compound  symmetry  functional  result
Chevrel-phase Mo3Se4  -  DFT (r2SCAN)  vib. free energy (50 K) 31 meV atom⁻¹; vib. free energy (100 K) 27 meV atom⁻¹; vib. free energy (200 K) 8 meV atom⁻¹; vib. free energy (298 K) -22 meV atom⁻¹; vib. free energy (600 K) -157 meV atom⁻¹; vib. free energy (1000 K) -396 meV atom⁻¹
Tb2Ni3B6  Cmmm  DFT (r2SCAN)  R(450 nm) 47 %; R(550 nm) 50 %; R(633 nm) 58 %; R(650 nm) 59 %